Simulation summary

When Sr2NiIrAl4 (Amm2, No. 38) is calculated with r2SCAN, the E$_{hull}$ is 20 meV atom⁻¹, the atomisation energy per atom is 4.30 eV atom⁻¹, the D(E$_F$) is 0.48 per eV per atom, the bare electronic specific heat coefficient γ is 9.04 mJ/(mol K²), the density is 5.15 g cm⁻³ and the formation energy per atom including spin-orbit coupling is -0.574 eV atom⁻¹.
We ran r2SCAN on Hf$_6$CoZn$_5$ (Immm) and found that its E$_{hull}$ is 23 meV atom⁻¹, its atomisation energy per atom is 4.44 eV atom⁻¹, its D(E$_F$) is 0.47 per eV per atom, its bare electronic specific heat coefficient γ is 13.4 mJ/(mol K²), its density is 11.58 g cm⁻³ and its formation energy per atom including spin-orbit coupling is -0.252 eV atom⁻¹.
We ran r2SCAN on Ca$_2$Pt$_3$Ge$_2$ (C2/m) and found that its E$_{hull}$ is 97 meV atom⁻¹, its atomisation energy per atom is 4.99 eV atom⁻¹, its D(E$_F$) is 0.37 per eV per atom, its bare electronic specific heat coefficient γ is 6.16 mJ/(mol K²), its density is 10.04 g cm⁻³ and its formation energy per atom including spin-orbit coupling is -0.822 eV atom⁻¹.
We ran r2SCAN on Pd$_2$Pt$_2$SeS$_3$ (P-4m2) and found that its E$_{hull}$ is 20 meV atom⁻¹, its atomisation energy per atom is 4.34 eV atom⁻¹, its D(E$_F$) is 0.07 per eV per atom, its bare electronic specific heat coefficient γ is 1.28 mJ/(mol K²), its density is 8.31 g cm⁻³ and its formation energy per atom including spin-orbit coupling is -0.454 eV atom⁻¹.
We ran r2SCAN on YMo$_2$Fe$_2$ (I4/mmm) and found that its E$_{hull}$ is 279 meV atom⁻¹, its atomisation energy per atom is 4.67 eV atom⁻¹, its D(E$_F$) is 0.78 per eV per atom, its bare electronic specific heat coefficient γ is 9.25 mJ/(mol K²) and its density is 7.71 g cm⁻³.
We ran r2SCAN on La$_2$Pd$_6$SiB (R-3m) and found that its E$_{hull}$ is 77 meV atom⁻¹, its atomisation energy per atom is 5.11 eV atom⁻¹, its D(E$_F$) is 0.69 per eV per atom, its bare electronic specific heat coefficient γ is 16.4 mJ/(mol K²) and its density is 8.77 g cm⁻³.
When Y7Pd2S2 (Imm2) is calculated with r2SCAN, the E$_{hull}$ is 79 meV atom⁻¹, the atomisation energy per atom is 5.01 eV atom⁻¹, the D(E$_F$) is 0.75 per eV per atom, the bare electronic specific heat coefficient γ is 19.5 mJ/(mol K²) and the density is 5.49 g cm⁻³.
When ZrAuZn$_2$ (Cmcm) is calculated with r2SCAN, the E$_{hull}$ is 4 meV atom⁻¹, the atomisation energy per atom is 3.44 eV atom⁻¹, the D(E$_F$) is 0.42 per eV per atom, the bare electronic specific heat coefficient γ is 3.92 mJ/(mol K²), the density is 10.28 g cm⁻³ and the formation energy per atom including spin-orbit coupling is -0.436 eV atom⁻¹.
We ran r2SCAN on AuGeTe (Pca2$_1$) and found that its E$_{hull}$ is 44 meV atom⁻¹, its atomisation energy per atom is 3.22 eV atom⁻¹, its D(E$_F$) is 0.48 per eV per atom, its bare electronic specific heat coefficient γ is 3.39 mJ/(mol K²), its density is 9.33 g cm⁻³ and its formation energy per atom including spin-orbit coupling is -0.039 eV atom⁻¹.
When LaSc$_2$NiIr$_2$Sn$_3$ (Amm2) is calculated with r2SCAN, the E$_{hull}$ is 114 meV atom⁻¹, the atomisation energy per atom is 5.25 eV atom⁻¹, the D(E$_F$) is 0.39 per eV per atom, the bare electronic specific heat coefficient γ is 8.28 mJ/(mol K²), the density is 9.52 g cm⁻³ and the formation energy per atom including spin-orbit coupling is -0.723 eV atom⁻¹.
We ran r2SCAN on Ca$_2$Ag$_3$Al$_4$Sn (P-4m2) and found that its E$_{hull}$ is 85 meV atom⁻¹, its atomisation energy per atom is 3.31 eV atom⁻¹, its D(E$_F$) is 0.37 per eV per atom, its bare electronic specific heat coefficient γ is 8.6 mJ/(mol K²), its density is 4.90 g cm⁻³ and its formation energy per atom including spin-orbit coupling is -0.270 eV atom⁻¹.
When Ti$_3$TaNi$_{12}$ (P4/mmm) is calculated with r2SCAN, the E$_{hull}$ is 56 meV atom⁻¹, the atomisation energy per atom is 5.24 eV atom⁻¹, the D(E$_F$) is 0.69 per eV per atom, the bare electronic specific heat coefficient γ is 25.9 mJ/(mol K²), the density is 9.22 g cm⁻³ and the formation energy per atom including spin-orbit coupling is -0.381 eV atom⁻¹.
When La2YScBi4 (P2/m, No. 10) is calculated with r²SCAN+rVV10, the E$_{hull}$ is 25 meV atom⁻¹, the atomisation energy per atom is 4.53 eV atom⁻¹, the D(E$_F$) is 0.12 per eV per atom, the bare electronic specific heat coefficient γ is 2.16 mJ/(mol K²), the density is 7.95 g cm⁻³ and the formation energy per atom including spin-orbit coupling is -1.115 eV atom⁻¹.
When Ta$_2$Al$_5$Ge$_5$ (Cmcm) is calculated with r2SCAN, the E$_{hull}$ is 99 meV atom⁻¹, the atomisation energy per atom is 4.56 eV atom⁻¹, the D(E$_F$) is 0.19 per eV per atom, the bare electronic specific heat coefficient γ is 5.5 mJ/(mol K²), the density is 6.73 g cm⁻³ and the formation energy per atom including spin-orbit coupling is -0.124 eV atom⁻¹.
We ran r2SCAN on BaYCoMnO$_5$ (Pm) and found that its E$_{hull}$ is 70 meV atom⁻¹, its atomisation energy per atom is 5.74 eV atom⁻¹, its D(E$_F$) is 0.11 per eV per atom, its bare electronic specific heat coefficient γ is 2.25 mJ/(mol K²) and its density is 6.14 g cm⁻³.
We ran r2SCAN on Sc$_2$PtAl (P4/mmm) and found that its E$_{hull}$ is 66 meV atom⁻¹, its atomisation energy per atom is 5.24 eV atom⁻¹, its D(E$_F$) is 0.34 per eV per atom, its bare electronic specific heat coefficient γ is 3.20 mJ/(mol K²), its density is 7.03 g cm⁻³ and its formation energy per atom including spin-orbit coupling is -0.898 eV atom⁻¹.